## GdBeB [P-6m2]
r²SCAN results
cell volume V (3 atoms): 43.59 Å³

## Sr2ZrPdO6 [Fm-3m]
PBEsol results
cell volume V: 512.6 Å³
number of formula units Z: 4

## Ba3Fe10SnO20 [C2/m]
r²SCAN results
cell volume V: 950.0 Å³
number of formula units Z: 2
volume per atom: 13.97 Å³

## black dioptase (copper(II) metasilicate)
r2SCAN+U results
cell volume V (hexagonal axes, Z = 18): 1405 Å³
volume per atom: 15.61 Å³